{"compound": "NbCaO₄", "space_group": "P-1", "system": "Ca vacancy diffusion, ion charge: 2, path: the easiest that leads in all three directions", "method": "r2SCAN on a learned potential's paths", "energy barrier for 3D migration [eV]": 2.12}
{"compound": "TiSi2-type Al₂Ru", "system": "Al vacancy diffusion, path: the easiest that leads in all three directions", "method": "r2SCAN on a learned potential's paths", "energy barrier for 3D migration [eV]": 0.61}